Simulation summary

## LN-type SnZnO3
PET-MAD-S 1.6 (machine-learned potential) results
volume of the unit cell (hexagonal axes): 337.9 Å³
number of atoms in the cell: 30

## Sr5Ca3Ru2N8 in P1
GGA-PBEsol results
cell volume V: 295.7 Å³
number of formula units Z: 1

## PbAg2 in No. 225
PET-MAD-S 1.6 (machine-learned potential) results
cell volume: 299.1 Å³
number of atoms in the cell: 12

## CsSmGeS4 in P21
GGA-PBE results
unit-cell volume: 413.0 Å³
number of formula units Z: 2

## C22H24Eu2O16 in P-1
r2SCAN+rVV10 results
unit cell volume: 621.4 Å³
number of atoms in the cell: 64

## RhIr2Mg6 in No. 164
HSE results
unit cell volume (Z = 1): 146.7 Å³

## CoW6Ta in No. 123
HSE12s results
volume of the conventional unit cell: 125.4 Å³
number of formula units Z: 1

## antifluorite Li2S in No. 225
DFT-LDA results
conventional cell volume (12 atoms): 173.1 Å³

## rock salt LaS
MACE-MPA-0 (machine-learned potential) results
unit cell volume (8 atoms): 203.0 Å³
volume per atom: 25.38 Å³

## FeCrV2 in No. 123
SevenNet-l3i5 (machine-learned potential) results
cell volume: 49.76 Å³
number of formula units Z: 1
volume per atom: 12.44 Å³

## Pb3La5Se in No. 193
r²SCAN results
cell volume V: 591.7 Å³
number of atoms in the cell: 18

## NbNaOF4 in No. 9
r2SCAN+rVV10 results
unit-cell volume: 410.5 Å³
number of atoms in the cell: 28